Calculated properties

We ran PET-OMat-S (machine-learned potential) on ordered Mg₀.₇₅Zn₀.₂₅CN₂ (space group #166) and found that its cell volume (hexagonal axes) is 535.1 Å³ and its number of atoms in the cell is 48.
When MoP2 (space group C2/m) is calculated with r²SCAN+D3(BJ), the cell volume is 172.8 Å³, the number of formula units Z is 4 and the volume per atom is 14.40 Å³.
When Li₄HgAs₂ (space group #194) is calculated with r²SCAN, the cell volume (Z = 2) is 292.0 Å³.
When B19′ PdTi is calculated with MACE-MPA-0 (machine-learned potential) (remark: doubtful), the cell volume is 62.35 Å³ and the number of atoms in the cell is 4.
We ran MACE-MPA-0 (machine-learned potential) on InAl₄As₃Sb₂ (space group #44) and found that its cell volume is 540.7 Å³ and its number of formula units Z is 2.
When Hf₂AgN (space group #194) is calculated with r²SCAN+SOC, the cell volume is 128.2 Å³ and the number of atoms in the cell is 8.
When InGa₃N₃Sb (space group #25) is calculated with MACE-MPA-0 (machine-learned potential), the cell volume (8 atoms) is 128.0 Å³.
We ran r²SCAN on ZnHg3SSe2Te (space group Pmm2) and found that its cell volume is 223.8 Å³ and its number of atoms in the cell is 8.
When AuCr2SbO4 (space group P21/c) is calculated with r²SCAN+U+rVV10, the cell volume is 817.9 Å³ and the number of atoms in the cell is 64.
When NiAs-type CrAs (space group P63/mmc) is calculated with SevenNet-l3i5 (machine-learned potential), the cell volume is 65.11 Å³ and the number of formula units Z is 2.
When MnAlSi (space group #129) is calculated with PET-OMat-S (machine-learned potential), the cell volume (6 atoms) is 83.62 Å³.
When SrAuP (space group #198) is calculated with r²SCAN+D4, the cell volume (Z = 4) is 286.3 Å³.
When ZrWSe₄ (space group #123) is calculated with PET-OMat-S (machine-learned potential), the cell volume is 133.2 Å³, the number of formula units Z is 1 and the volume per atom is 22.21 Å³.
We ran r²SCAN on NiSiP₂ (space group #115) and found that its cell volume is 66.53 Å³ and its number of formula units Z is 1.
When Fe₄Ga (space group #87) is calculated with GGA-PBEsol, the cell volume is 116.5 Å³ and the number of formula units Z is 2.
When γ-PdCl₂ is calculated with rVV10, the cell volume is 135.1 Å³ and the number of formula units Z is 2.